DFT results

Compound; Symmetry; Method; Remark; Result
trigonal Nb₃WSe₄Te₄; P3m1; r2SCAN+rVV10; -; unit cell volume (Z = 1) 290.8 Å³
Sr3AsSb; Pmmn; HSE06; -; unit cell volume (10 atoms) 356.6 Å³
cubic VMg₆O₈; Fm-3m; r2SCAN+U; -; "unit cell volume (Z = 4) 592.8 Å³; volume per atom 9.880 Å³"
tetragonal HgRb₃Br₅; I4/mcm; r2SCAN+rVV10; -; "unit cell volume 1264 Å³; number of atoms in the cell 36"
monoclinic Bi₂Pb₂O₄S; P2/m; rev-vdW-DF2; -; "unit cell volume 197.5 Å³; number of formula units Z 1"
hexagonal Y₅Ge₃; P6₃/mcm; r²SCAN; -; "unit cell volume 402.2 Å³; number of formula units Z 2; volume per atom 25.14 Å³"
tetragonal Zn₂CdSeTe₂; I-4m2; HSE12; -; unit cell volume (Z = 2) 345.2 Å³
orthorhombic GaNa₂I₃; Immm; r²SCAN; -; unit cell volume (12 atoms) 416.0 Å³
orthorhombic Cd₂BaSb₂; Fmmm; r²SCAN; -; unit cell volume (Z = 4) 624.5 Å³
EuAlH5; P212121; r²SCAN; -; "unit cell volume 278.9 Å³; number of atoms in the cell 28"
orthorhombic TiBaO₃; -; PBEsol; -; unit cell volume (10 atoms) 128.5 Å³
rhombohedral Al₃GaO₆; R-3; PBE; -; "unit cell volume (hexagonal axes) 287.7 Å³; number of formula units Z 3"
trigonal ZnCdO₂; P3m1; PBEsol; -; unit cell volume (4 atoms) 55.48 Å³
trigonal ScLaO₃; P3m1; MACE-MPA-0 (machine-learned potential); -; unit cell volume (5 atoms) 71.29 Å³
Zr3Cu2Zn; Cmmm; r²SCAN; -; unit cell volume (Z = 2) 212.6 Å³
cubic AlMoWCu; F-43m; LDA; -; "unit cell volume 225.3 Å³; number of formula units Z 4"
Ti5C4N; R-3m; r²SCAN; -; unit cell volume (hexagonal axes, Z = 3) 300.0 Å³
cubic RbCs₂SbF₆; Fm-3m; r²SCAN; -; "unit cell volume 913.1 Å³; number of atoms in the cell 40; volume per atom 22.83 Å³"
cubic Pb₃K; Pm-3m; PBEsol; -; "unit cell volume (Z = 1) 122.7 Å³; volume per atom 30.68 Å³"
tetragonal TiNbCSi; P4/mmm; PBE; -; "unit cell volume (Z = 1) 54.75 Å³; volume per atom 13.69 Å³"
orthorhombic Al₄Pd₂YBa; Amm2; rVV10; -; unit cell volume (Z = 2) 354.2 Å³
monoclinic C₁₆H₆N₄O₄; P2₁; rVV10; -; unit cell volume (60 atoms) 633.7 Å³
hexagonal MoZrS₄; P-6m2; GFN1-xTB (tight binding); doubtful: it relaxed to a cell whose proportions differ from the given one's by over 8%; unit cell volume (Z = 1) 116.8 Å³
triclinic Sn₂CdZnP₃Sb; P1; PET-OMAD-S (machine-learned potential); -; "unit cell volume 204.3 Å³; number of formula units Z 1"
wurtzite GaP; P6₃mc; r²SCAN; -; unit cell volume (Z = 2) 81.01 Å³
hexagonal NiNbSi; P-62m; optB86b-vdW; -; "unit cell volume 121.8 Å³; number of atoms in the cell 9"
B3C6PN2; P1; PBEsol; -; "unit cell volume (12 atoms) 79.20 Å³; volume per atom 6.600 Å³"
trigonal Sn₂NiPd; P-3m1; SevenNet-0 (machine-learned potential); -; "unit cell volume 77.05 Å³; number of atoms in the cell 4; volume per atom 19.26 Å³"
orthorhombic InGa₂NSb₂; Imm2; r²SCAN; -; unit cell volume (12 atoms) 281.8 Å³
rhombohedral NbCsI₆; R-3m; PBEsol; -; "unit cell volume (hexagonal axes) 1108 Å³; number of formula units Z 3; volume per atom 46.16 Å³"
tetragonal Ga₅Rh₄Ru; P4/mmm; r2SCAN+rVV10; -; "unit cell volume 133.8 Å³; number of atoms in the cell 10"
cubic Mg₄Te₃O; P-43m; MACE-MPA-0 (machine-learned potential); -; "unit cell volume 211.6 Å³; number of atoms in the cell 8; volume per atom 26.46 Å³"